Calculated properties

PBEsol+DMFT predicts that FeTi2Si2 (space group C2/m) (-3% biaxial strain in the (001) plane) has an electronic heat capacity coefficient γ of 6.895 mJ/(mol K²). PBEsol+DMFT predicts that Ta3Pd (space group Pm-3n) has an electronic heat capacity coefficient γ of 8.196 mJ/(mol K²). PBEsol+DMFT gives TiSe (space group P63/mmc) an electronic heat capacity coefficient γ of 3.616 mJ/(mol K²). PBEsol+DMFT predicts that CoNi2Li (space group P4/mmm) (on the lattice of CoNi2Zn) has an electronic heat capacity coefficient γ of 75.28 mJ/(mol K²). PBEsol+DMFT predicts that MoTiSnS6 (space group P3m1) has an electronic heat capacity coefficient γ of 5.121 mJ/(mol K²). PBEsol+DMFT gives TiVS4 (space group I41md) an electronic heat capacity coefficient γ of 12.282 mJ/(mol K²). PBEsol+DMFT predicts that FeSi (space group P6/mmm) has an electronic heat capacity coefficient γ of 32.14 mJ/(mol K²). As measured, FeSi (cubic, P213) has a Sommerfeld coefficient of 5.1 mJ/(mol K²) (linear term below 0.1 K, from defect-induced carriers). PBEsol+DMFT gives Co4PdCu (space group P-6) (+0.8% uniaxial strain along [11-20]) an electronic heat capacity coefficient γ of 169.32 mJ/(mol K²).